Simulation summary

HSE06+D3(BJ) run on VS₂ (space group #160) finished: volume of the conventional unit cell (hexagonal axes) = 145.7 Å³, number of formula units Z = 3, volume per atom = 16.19 Å³